First-principles data

compound & space group & theory & result \\
\hline
Zn2AlCr3Se8 & R-3m & r2SCAN meta-GGA & root-mean-square displacement of Zn along one axis at 0 K 0.046 Å; root-mean-square displacement of Al along one axis at 0 K 0.053 Å; root-mean-square displacement of Cr along one axis at 0 K 0.042 Å; root-mean-square displacement of Se along one axis at 0 K 0.040 Å \\
InB5O8(OH)2 & C2 & r2SCAN meta-GGA & root-mean-square displacement of In along one axis at 0 K 0.032 Å; root-mean-square displacement of H along one axis at 0 K 0.120 Å; root-mean-square displacement of B along one axis at 0 K 0.049 Å; root-mean-square displacement of O along one axis at 0 K 0.050 Å \\